[HSE06] monoclinic HfO2 (P21/c), complex of a F-for-O substitution and a C-for-O substitution: complex binding energy (positive = bound) for EF at midgap = 0.33 eV, complex binding energy (positive = bound) for EF at the CBM = 0.55 eV, complex binding energy (positive = bound) for neutral pair from neutral constituents = 2.99 eV
[r²SCAN] monoclinic ZrO2 (P21/c), Mg on Zr's site next to interstitial H (remark: the host may rearrange around Mg_Zr–H_i(+1)): complex binding energy (positive = bound) for Mg(Zr)^{0} + H(i)^{1+} -> (Mg(Zr)-H(i))^{1+} = 0.42 eV
[HSE06] zinc-blende SiGe (F-43m), B on Si's site next to interstitial O, an ordered alloy (remark: B_Si(-1) can rearrange into a lower defect): complex binding energy (positive = bound) for B(Si)^{1-} + O(i)^{0} -> (B(Si)-O(i))^{1-} = 0.22 eV
[r²SCAN] β-Si3N4 (P63/m), Mg on Si's site next to interstitial O (remark: Mg_Si–O_i(0) can rearrange into a lower defect; Mg_Si–O_i can rearrange into a lower defect): complex binding energy (positive = bound) for Mg(Si)^{0} + O(i)^{0} -> (Mg(Si)-O(i))^{0} = 1.07 eV
[HSE06] rutile GeO2 (P42/mnm), Sb on Ge's site next to a vacancy of Ge (remark: v_Ge can rearrange into a lower defect): complex binding energy (positive = bound) for Sb(Ge)^{1+} + V(Ge)^{3-} -> (Sb(Ge)-V(Ge))^{2-} = 1.72 eV
[PBE0] ordered Hf0.5Zr0.5O2 (Pc), complex of an Y-for-Hf substitution and a Mg-for-Hf substitution, ordered arrangement of the alloy atoms (remark: Mg_Hf–Y_Hf(-3) can rearrange into a lower defect; Mg_Hf–Y_Hf can rearrange into a lower defect): complex binding energy (positive = bound) for Mg(Hf)^{2-} + Y(Hf)^{1-} -> (Mg(Hf)-Y(Hf))^{3-} = -0.27 eV
[r²SCAN] GaN, complex of interstitial Be and a Li-for-Ga substitution (remark: Li_Ga–Be_i can rearrange into a lower defect): complex binding energy (positive = bound) for Li(Ga)^{1-} + Be(i)^{2+} -> (Li(Ga)-Be(i))^{1+} = 3.06 eV
[HSE06] alpha-Al2O3, complex of interstitial Cu and a Mg-for-Al substitution (remark: Mg_Al–Cu_i(+2) can rearrange into a lower defect; Mg_Al–Cu_i can rearrange into a lower defect): complex binding energy (positive = bound) for Mg(Al)^{1-} + Cu(i)^{3+} -> (Mg(Al)-Cu(i))^{2+} = 1.58 eV